First-principles data

Task: estimate the DFT (r2SCAN) result for calcium metagermanate in I41/a.
Answer: lattice vibrational free energy at 50 K 71 meV/atom, lattice vibrational free energy at 100 K 70 meV/atom, lattice vibrational free energy at 200 K 62 meV/atom, lattice vibrational free energy at 298 K 48 meV/atom, lattice vibrational free energy at 600 K -32 meV/atom and lattice vibrational free energy at 1000 K -193 meV/atom

Task: estimate the r2SCAN+rVV10 result for YMnInSe3 in P21/m.
Answer: lattice vibrational free energy at 50 K 22 meV/atom, lattice vibrational free energy at 100 K 15 meV/atom, lattice vibrational free energy at 200 K -12 meV/atom, lattice vibrational free energy at 298 K -51 meV/atom, lattice vibrational free energy at 600 K -213 meV/atom and lattice vibrational free energy at 1000 K -488 meV/atom

Task: estimate the DFT (r2SCAN) result for intermetallic HfFe4Al8 in I4/mmm.
Answer: lattice vibrational free energy at 50 K 48 meV/atom, lattice vibrational free energy at 100 K 46 meV/atom, lattice vibrational free energy at 200 K 36 meV/atom, lattice vibrational free energy at 298 K 16 meV/atom, lattice vibrational free energy at 600 K -84 meV/atom and lattice vibrational free energy at 1000 K -275 meV/atom

Task: estimate the DFT (r2SCAN) result for SrInAsO in P63mc.
Answer: lattice vibrational free energy at 50 K 34 meV/atom, lattice vibrational free energy at 100 K 30 meV/atom, lattice vibrational free energy at 200 K 10 meV/atom, lattice vibrational free energy at 298 K -20 meV/atom, lattice vibrational free energy at 600 K -153 meV/atom and lattice vibrational free energy at 1000 K -390 meV/atom

Q: What does DFT (r2SCAN) give for Y3InO6 in R-3?
A: The lattice vibrational free energy at 50 K is 59 meV/atom, the lattice vibrational free energy at 100 K is 58 meV/atom, the lattice vibrational free energy at 200 K is 49 meV/atom, the lattice vibrational free energy at 298 K is 32 meV/atom, the lattice vibrational free energy at 600 K is -58 meV/atom and the lattice vibrational free energy at 1000 K is -233 meV/atom.

Q: What does DFT (r2SCAN) give for indium tellurate in P321?
A: The lattice vibrational free energy at 50 K is 70 meV/atom, the lattice vibrational free energy at 100 K is 69 meV/atom, the lattice vibrational free energy at 200 K is 60 meV/atom, the lattice vibrational free energy at 298 K is 44 meV/atom, the lattice vibrational free energy at 600 K is -39 meV/atom and the lattice vibrational free energy at 1000 K is -204 meV/atom.

Q: What does r2SCAN+rVV10 give for Sn4SeS5 in C2/m?
A: The lattice vibrational free energy at 50 K is 28 meV/atom, the lattice vibrational free energy at 100 K is 23 meV/atom, the lattice vibrational free energy at 200 K is 1 meV/atom, the lattice vibrational free energy at 298 K is -32 meV/atom, the lattice vibrational free energy at 600 K is -175 meV/atom and the lattice vibrational free energy at 1000 K is -425 meV/atom.

Task: estimate the DFT (r2SCAN) result for the rubidium lanthanum molybdenum oxide RbLaMo2O8 in P4/nnc.
Answer: lattice vibrational free energy at 50 K 64 meV/atom, lattice vibrational free energy at 100 K 61 meV/atom, lattice vibrational free energy at 200 K 47 meV/atom, lattice vibrational free energy at 298 K 26 meV/atom, lattice vibrational free energy at 600 K -77 meV/atom and lattice vibrational free energy at 1000 K -268 meV/atom

Task: estimate the r2SCAN+U result for Hg2Mn3O8 in C2/m.
Answer: lattice vibrational free energy at 50 K 68 meV/atom, lattice vibrational free energy at 100 K 66 meV/atom, lattice vibrational free energy at 200 K 57 meV/atom, lattice vibrational free energy at 298 K 41 meV/atom, lattice vibrational free energy at 600 K -45 meV/atom and lattice vibrational free energy at 1000 K -214 meV/atom

Q: What does r2SCAN+rVV10 give for NH4CN7 in P21?
A: The lattice vibrational free energy at 50 K is 190 meV/atom, the lattice vibrational free energy at 100 K is 188 meV/atom, the lattice vibrational free energy at 200 K is 181 meV/atom, the lattice vibrational free energy at 298 K is 170 meV/atom, the lattice vibrational free energy at 600 K is 114 meV/atom and the lattice vibrational free energy at 1000 K is 0.0 meV/atom.

Q: What does DFT (r2SCAN) give for strontium metavanadate in Pnma?
A: The lattice vibrational free energy at 50 K is 73 meV/atom, the lattice vibrational free energy at 100 K is 71 meV/atom, the lattice vibrational free energy at 200 K is 62 meV/atom, the lattice vibrational free energy at 298 K is 46 meV/atom, the lattice vibrational free energy at 600 K is -39 meV/atom and the lattice vibrational free energy at 1000 K is -205 meV/atom.

Q: What does DFT (r2SCAN) give for Sc2MoO6 in P42/mnm?
A: The lattice vibrational free energy at 50 K is 69 meV/atom, the lattice vibrational free energy at 100 K is 68 meV/atom, the lattice vibrational free energy at 200 K is 60 meV/atom, the lattice vibrational free energy at 298 K is 46 meV/atom, the lattice vibrational free energy at 600 K is -35 meV/atom and the lattice vibrational free energy at 1000 K is -197 meV/atom.

Task: estimate the DFT (r2SCAN) result for the titanium zinc carbide Ti3Zn3C in Fd-3m.
Answer: lattice vibrational free energy at 50 K 46 meV/atom, lattice vibrational free energy at 100 K 44 meV/atom, lattice vibrational free energy at 200 K 31 meV/atom, lattice vibrational free energy at 298 K 9 meV/atom, lattice vibrational free energy at 600 K -99 meV/atom and lattice vibrational free energy at 1000 K -301 meV/atom

Task: estimate the DFT (r2SCAN) result for Ca2HfZrN4 in P2/m.
Answer: lattice vibrational free energy at 50 K 62 meV/atom, lattice vibrational free energy at 100 K 61 meV/atom, lattice vibrational free energy at 200 K 52 meV/atom, lattice vibrational free energy at 298 K 36 meV/atom, lattice vibrational free energy at 600 K -50 meV/atom and lattice vibrational free energy at 1000 K -220 meV/atom

Q: What does r2SCAN+rVV10 give for the calcium telluride Ca6Te5 in C2/m?
A: The lattice vibrational free energy at 50 K is 22 meV/atom, the lattice vibrational free energy at 100 K is 17 meV/atom, the lattice vibrational free energy at 200 K is -9 meV/atom, the lattice vibrational free energy at 298 K is -45 meV/atom, the lattice vibrational free energy at 600 K is -201 meV/atom and the lattice vibrational free energy at 1000 K is -469 meV/atom.

Task: estimate the DFT (r2SCAN) result for La2H4S in R-3m.
Answer: lattice vibrational free energy at 50 K 105 meV/atom, lattice vibrational free energy at 100 K 104 meV/atom, lattice vibrational free energy at 200 K 95 meV/atom, lattice vibrational free energy at 298 K 80 meV/atom, lattice vibrational free energy at 600 K 8 meV/atom and lattice vibrational free energy at 1000 K -138 meV/atom

Task: estimate the r2SCAN+U result for the silver manganese oxide AgMn3O8 in C2/m.
Answer: lattice vibrational free energy at 50 K 68 meV/atom, lattice vibrational free energy at 100 K 66 meV/atom, lattice vibrational free energy at 200 K 57 meV/atom, lattice vibrational free energy at 298 K 39 meV/atom, lattice vibrational free energy at 600 K -48 meV/atom and lattice vibrational free energy at 1000 K -220 meV/atom

Task: estimate the DFT (r2SCAN) result for LiAlSiO4·H2O in Pna21.
Answer: lattice vibrational free energy at 50 K 136 meV/atom, lattice vibrational free energy at 100 K 135 meV/atom, lattice vibrational free energy at 200 K 129 meV/atom, lattice vibrational free energy at 298 K 117 meV/atom, lattice vibrational free energy at 600 K 54 meV/atom and lattice vibrational free energy at 1000 K -77 meV/atom

Q: What does r2SCAN+U give for CaVF5 in C2/c?
A: The lattice vibrational free energy at 50 K is 52 meV/atom, the lattice vibrational free energy at 100 K is 50 meV/atom, the lattice vibrational free energy at 200 K is 38 meV/atom, the lattice vibrational free energy at 298 K is 17 meV/atom, the lattice vibrational free energy at 600 K is -86 meV/atom and the lattice vibrational free energy at 1000 K is -280 meV/atom.

Task: estimate the DFT (r2SCAN) result for the niobium vanadium phosphide NbVP in Pnma.
Answer: lattice vibrational free energy at 50 K 48 meV/atom, lattice vibrational free energy at 100 K 47 meV/atom, lattice vibrational free energy at 200 K 36 meV/atom, lattice vibrational free energy at 298 K 16 meV/atom, lattice vibrational free energy at 600 K -85 meV/atom and lattice vibrational free energy at 1000 K -276 meV/atom

Q: What does DFT (r2SCAN) give for AgAsSeS in Pm?
A: The lattice vibrational free energy at 50 K is 23 meV/atom, the lattice vibrational free energy at 100 K is 16 meV/atom, the lattice vibrational free energy at 200 K is -12 meV/atom, the lattice vibrational free energy at 298 K is -51 meV/atom, the lattice vibrational free energy at 600 K is -213 meV/atom and the lattice vibrational free energy at 1000 K is -488 meV/atom.

Q: What does DFT (r2SCAN) give for the cesium bismuth oxide CsBiO2 in C2/c?
A: The lattice vibrational free energy at 50 K is 38 meV/atom, the lattice vibrational free energy at 100 K is 32 meV/atom, the lattice vibrational free energy at 200 K is 9 meV/atom, the lattice vibrational free energy at 298 K is -24 meV/atom, the lattice vibrational free energy at 600 K is -165 meV/atom and the lattice vibrational free energy at 1000 K is -411 meV/atom.

Q: What does r2SCAN+rVV10 give for Ba2AgSb in Fm-3m?
A: The lattice vibrational free energy at 50 K is 11 meV/atom, the lattice vibrational free energy at 100 K is 0.0 meV/atom, the lattice vibrational free energy at 200 K is -38 meV/atom, the lattice vibrational free energy at 298 K is -88 meV/atom, the lattice vibrational free energy at 600 K is -287 meV/atom and the lattice vibrational free energy at 1000 K is -611 meV/atom.

Q: What does r2SCAN+U+rVV10 give for the rubidium nickel chloride Rb2NiCl6 in Fm-3m?
A: The lattice vibrational free energy at 50 K is 30 meV/atom, the lattice vibrational free energy at 100 K is 24 meV/atom, the lattice vibrational free energy at 200 K is 2 meV/atom, the lattice vibrational free energy at 298 K is -30 meV/atom, the lattice vibrational free energy at 600 K is -173 meV/atom and the lattice vibrational free energy at 1000 K is -423 meV/atom.